Simulation summary

When Ru is calculated with DFT (LDA), the volume of the unit cell (2 atoms) is 26.03 Å³ and the volume per atom is 13.02 Å³.

When monoclinic RbHgInI$_2$ in #12 is calculated with r2SCAN+rVV10, the volume of the unit cell is 806.0 Å³ and the number of formula units Z is 4.

We ran SevenNet-0 (machine-learned potential) on monoclinic SnGe$_3$O$_8$ in #5 and found that its volume of the unit cell is 397.2 Å³ and its number of formula units Z is 2.

We ran DFT-r2SCAN on hexagonal MgHf$_4$InN$_2$ in #187 and found that its volume of the unit cell (Z = 1) is 135.9 Å³.

We ran DFT-PBEsol on triclinic CsAsH in #2 (remark: doubtful: it relaxed to a cell whose proportions differ from the given one's by over 8%) and found that its volume of the unit cell (Z = 2) is 164.2 Å³.

We ran DFT-r2SCAN on monoclinic NaLi$_2$AlH$_6$ in #7 and found that its volume of the unit cell is 189.6 Å³, its number of atoms in the cell is 20 and its volume per atom is 9.480 Å³.

When orthorhombic NaBi$_3$ in #65 is calculated with r2SCAN+rVV10, the volume of the unit cell (16 atoms) is 511.7 Å³.

When rhombohedral SrNiCu$_2$ in #166 is calculated with SCAN, the volume of the unit cell (hexagonal axes) is 225.3 Å³ and the number of formula units Z is 3.

We ran DFT-r2SCAN on orthorhombic Ga$_3$SbAs$_2$ in #36 and found that its volume of the unit cell (Z = 4) is 593.3 Å³ and its volume per atom is 24.72 Å³.

We ran DFT-PBE on NdIr2 in Fd-3m and found that its volume of the unit cell is 455.0 Å³, its number of formula units Z is 8 and its volume per atom is 18.96 Å³.

When cubic AlLa$_2$ScSe$_6$ in Fm$\bar{3}$m is calculated with DFT-PBEsol, the volume of the unit cell (Z = 4) is 969.7 Å³.

When InGa2AlSb4 in R3m is calculated with PET-OMat-S (machine-learned potential), the volume of the unit cell (hexagonal axes) is 760.5 Å³ and the number of formula units Z is 3.

We ran DFT-PBEsol on hexagonal Ti$_4$SnSiC$_2$ in #187 and found that its volume of the unit cell is 108.5 Å³ and its number of formula units Z is 1.

When monoclinic CaCdSi$_2$O$_6$ in #15 is calculated with PET-OMat-S (machine-learned potential), the volume of the unit cell (40 atoms) is 510.3 Å³.

When triclinic Zn$_3$CdSn$_4$As$_6$Sb$_2$ in #1 is calculated with SevenNet-0 (machine-learned potential), the volume of the unit cell (16 atoms) is 456.4 Å³.

We ran DFT-r2SCAN on orthorhombic MgBeSe$_2$ in #33 and found that its volume of the unit cell (16 atoms) is 341.8 Å³.

When monoclinic Sc$_4$AsN$_3$ in #8 is calculated with DFT (LDA), the volume of the unit cell is 256.2 Å³, the number of formula units Z is 2 and the volume per atom is 16.01 Å³.

When monoclinic WSbO$_5$ in #15 is calculated with r2SCAN+rVV10, the volume of the unit cell is 707.8 Å³ and the number of atoms in the cell is 56.

When orthorhombic RuGa$_2$ in #70 is calculated with optB86b-vdW, the volume of the unit cell (24 atoms) is 340.6 Å³ and the volume per atom is 14.19 Å³.

We ran PET-OMat-S (machine-learned potential) on triclinic RuCo$_3$NiAg$_3$ in #1 and found that its volume of the unit cell is 222.1 Å³ and its number of atoms in the cell is 16.

When tetragonal CdMgTe$_2$ in #122 is calculated with PET-MAD-S 1.6+D3(BJ) (machine-learned potential), the volume of the unit cell is 539.7 Å³ and the number of formula units Z is 4.

When Sr2VO4Cl in Pbcm is calculated with DFT-r2SCAN, the volume of the unit cell is 565.4 Å³ and the number of atoms in the cell is 32.

When rhombohedral NiZnCl$_6$ in #148 is calculated with optB88-vdW, the volume of the unit cell (hexagonal axes, Z = 3) is 486.4 Å³.

When orthorhombic Ge$_4$K$_2$PtRb in Pmmn is calculated with r2SCAN+rVV10, the volume of the unit cell (16 atoms) is 469.8 Å³.